{"compound": "lanthanum cobalt rhenium oxide (La2CoReO6)", "space_group": "P21/c", "method": "r2SCAN meta-GGA", "D_calc [g/cm^3]": 8.10, "energy relative to competing phases [meV atom⁻¹]": 83, "cohesive energy of the solid [eV per atom]": 6.33}
{"compound": "ScGa2Al3 intermetallic", "space_group": "P4/mmm", "method": "r2SCAN meta-GGA", "D_calc [g/cm^3]": 4.35, "cohesive energy of the solid [eV per atom]": 3.67, "electronic density of states at the Fermi level N(EF) [per eV per atom]": 0.431}
{"compound": "YPt4Be4 intermetallic", "space_group": "P42/nmc", "method": "r2SCAN meta-GGA", "D_calc [g/cm^3]": 12.24, "energy relative to competing phases [meV atom⁻¹]": 74, "cohesive energy of the solid [eV per atom]": 5.52, "electronic density of states at the Fermi level N(EF) [per eV per atom]": 0.38}
{"compound": "barium iron ruthenium oxide (Ba3Fe2RuO9)", "space_group": "R3m", "method": "r2SCAN meta-GGA", "D_calc [g/cm^3]": 6.33, "energy relative to competing phases [meV atom⁻¹]": 13, "cohesive energy of the solid [eV per atom]": 5.36}
{"compound": "CsTcO4 (cesium pertechnetate)", "space_group": "I41/a", "method": "DFT (PBE)", "D_calc [g/cm^3]": 3.58, "energy relative to competing phases [meV atom⁻¹]": -267, "cohesive energy of the solid [eV per atom]": 5.14}
{"compound": "NaGe3", "space_group": "Pm-3m", "method": "DFT (PBEsol)", "D_calc [g/cm^3]": 5.292, "average nearest-neighbour interatomic distance [Å]": 2.990, "a-axis length [Å]": 4.228, "Ge-site bond length averaged over the 12 nearest neighbours [Å]": 2.990}
{"compound": "Li2(OH)2·H2O", "space_group": "Ama2", "method": "r2SCAN+rVV10", "D_calc [g/cm^3]": 1.71, "energy relative to competing phases [meV atom⁻¹]": 50, "cohesive energy of the solid [eV per atom]": 3.78}
{"compound": "LiSi5BO12", "space_group": "P1", "method": "r2SCAN meta-GGA", "D_calc [g/cm^3]": 1.58, "energy relative to competing phases [meV atom⁻¹]": 73, "cohesive energy of the solid [eV per atom]": 6.29}
{"compound": "lutetium magnesium sulfide (LuMg2S3)", "space_group": "C2/m", "method": "r2SCAN meta-GGA", "D_calc [g/cm^3]": 4.84, "energy relative to competing phases [meV atom⁻¹]": 139, "cohesive energy of the solid [eV per atom]": 4.46, "electronic density of states at the Fermi level N(EF) [per eV per atom]": 0.35}
{"compound": "rock salt lead(II) selenide", "space_group": "Fm-3m", "system": "+3.6% uniaxial strain along [001]", "method": "DFT (PBEsol)", "D_calc [g/cm^3]": 8.114, "average nearest-neighbour interatomic distance [Å]": 3.043, "minimum distance from Pb to its nearest neighbors [Å]": 3.043, "maximum first-shell bond length around lead [Å]": 3.162, "mean lateral strain ε_lat [%]": -0.279, "expt.": "unstrained PbSe (cubic, Fm-3m): density = 8.15 g/cm³"}
{"compound": "ilmenite-type sodium niobium oxide", "method": "r2SCAN meta-GGA", "D_calc [g/cm^3]": 4.25, "energy relative to competing phases [meV atom⁻¹]": -49, "cohesive energy of the solid [eV per atom]": 5.95, "expt.": "NaNbO3 (lueshite, Pbcm): density = 4.44 g/cm³"}
{"compound": "VRuAs", "space_group": "P-62m", "method": "r2SCAN meta-GGA", "D_calc [g/cm^3]": 8.59, "energy relative to competing phases [meV atom⁻¹]": 30, "cohesive energy of the solid [eV per atom]": 5.05, "electronic density of states at the Fermi level N(EF) [per eV per atom]": 0.56}
{"compound": "NaLi2Sn2 intermetallic", "space_group": "P4/mbm", "method": "r2SCAN meta-GGA", "D_calc [g/cm^3]": 3.95, "energy relative to competing phases [meV atom⁻¹]": 50, "cohesive energy of the solid [eV per atom]": 2.45, "electronic density of states at the Fermi level N(EF) [per eV per atom]": 0.25}
{"compound": "potassium nickel selenide (K2NiSe2)", "space_group": "Immm", "method": "r2SCAN+rVV10", "D_calc [g/cm^3]": 3.91, "cohesive energy of the solid [eV per atom]": 3.40}
{"compound": "Ba2AgTeO6", "space_group": "I4/m", "method": "r2SCAN meta-GGA", "D_calc [g/cm^3]": 6.82, "cohesive energy of the solid [eV per atom]": 4.51}
{"compound": "BeZrF6", "space_group": "Fm-3m", "method": "DFT (PBE)", "D_calc [g/cm^3]": 3.26, "energy relative to competing phases [meV atom⁻¹]": 98, "cohesive energy of the solid [eV per atom]": 5.54}
{"compound": "Na3TaO4 (sodium orthotantalate)", "space_group": "C2/m", "method": "r2SCAN meta-GGA", "D_calc [g/cm^3]": 4.56, "energy relative to competing phases [meV atom⁻¹]": 46, "cohesive energy of the solid [eV per atom]": 5.29}
{"compound": "MnSbO4", "space_group": "I41md", "method": "r2SCAN+rVV10", "D_calc [g/cm^3]": 6.10, "energy relative to competing phases [meV atom⁻¹]": -10, "cohesive energy of the solid [eV per atom]": 4.79, "electronic density of states at the Fermi level N(EF) [per eV per atom]": 0.12}
{"compound": "WB (tungsten monoboride)", "space_group": "Fm-3m", "method": "r2SCAN meta-GGA", "D_calc [g/cm^3]": 14.65, "cohesive energy of the solid [eV per atom]": 7.21, "electronic density of states at the Fermi level N(EF) [per eV per atom]": 0.48, "expt.": "WB (I41/amd): density = 15.2 g/cm³ (298 K); WB (tetragonal, I41/amd): cohesive energy = 7.73 eV per atom (atomization energy from thermochemical data at 298 K)"}
{"compound": "barium lanthanum sulfide (BaLaS2)", "space_group": "R-3m", "method": "DFT (PBE)", "D_calc [g/cm^3]": 4.93, "energy relative to competing phases [meV atom⁻¹]": 33, "cohesive energy of the solid [eV per atom]": 5.18, "electronic density of states at the Fermi level N(EF) [per eV per atom]": 0.44}
{"compound": "B2O2S", "space_group": "R3", "method": "DFT (PBE)", "D_calc [g/cm^3]": 1.42, "energy relative to competing phases [meV atom⁻¹]": 38, "cohesive energy of the solid [eV per atom]": 6.04}
{"compound": "LuAlO3", "space_group": "Pnma", "method": "r2SCAN meta-GGA", "D_calc [g/cm^3]": 8.37, "energy relative to competing phases [meV atom⁻¹]": 8, "cohesive energy of the solid [eV per atom]": 6.90, "expt.": "density = 8.4 g/cm³ (298 K, Ce-activated)"}
{"compound": "lanthanum iridium silicide (LaIrSi2)", "space_group": "Cmcm", "method": "r2SCAN meta-GGA", "D_calc [g/cm^3]": 8.26, "cohesive energy of the solid [eV per atom]": 6.11, "electronic density of states at the Fermi level N(EF) [per eV per atom]": 0.459}
{"compound": "antiperovskite Rb3AuO", "space_group": "Pm-3m", "method": "r2SCAN meta-GGA", "D_calc [g/cm^3]": 4.67, "energy relative to competing phases [meV atom⁻¹]": 20, "cohesive energy of the solid [eV per atom]": 2.45}
{"compound": "sodium copper telluride (NaCuTe)", "space_group": "P-43m", "method": "r2SCAN meta-GGA", "D_calc [g/cm^3]": 3.61, "cohesive energy of the solid [eV per atom]": 2.79}
{"compound": "strontium rhodium silicide (Sr2RhSi3)", "space_group": "P6/mmm", "method": "r2SCAN meta-GGA", "D_calc [g/cm^3]": 4.38, "energy relative to competing phases [meV atom⁻¹]": 52, "cohesive energy of the solid [eV per atom]": 4.48, "electronic density of states at the Fermi level N(EF) [per eV per atom]": 0.54}
{"compound": "TlZnMoO4(OH)", "space_group": "P31", "method": "r2SCAN+rVV10", "D_calc [g/cm^3]": 5.29, "energy relative to competing phases [meV atom⁻¹]": 41, "cohesive energy of the solid [eV per atom]": 4.62}
{"compound": "Ho5Mg3P5S2", "space_group": "P3m1", "method": "DFT (PBEsol)", "D_calc [g/cm^3]": 5.88, "electronic density of states at the Fermi level N(EF) [per eV per atom]": 0.19}
{"compound": "magnesium beryllium hydride (MgBeH4)", "space_group": "I-4", "method": "r2SCAN meta-GGA", "D_calc [g/cm^3]": 0.93, "energy relative to competing phases [meV atom⁻¹]": 35, "cohesive energy of the solid [eV per atom]": 2.62}
{"compound": "ytterbium silver gold antimonide (Yb2AgAuSb2)", "space_group": "P3m1", "system": "no spin", "method": "r2SCAN meta-GGA", "D_calc [g/cm^3]": 10.23, "cohesive energy of the solid [eV per atom]": 3.41, "electronic density of states at the Fermi level N(EF) [per eV per atom]": 0.15}
{"compound": "strontium nickel iron oxide (Sr2NiFeO6)", "space_group": "Fm-3m", "method": "r2SCAN+U", "D_calc [g/cm^3]": 5.72, "energy relative to competing phases [meV atom⁻¹]": 61, "electronic density of states at the Fermi level N(EF) [per eV per atom]": 0.35}
{"compound": "SnGeO3", "space_group": "R-3", "method": "r2SCAN+rVV10", "D_calc [g/cm^3]": 5.44, "energy relative to competing phases [meV atom⁻¹]": 22, "cohesive energy of the solid [eV per atom]": 4.94}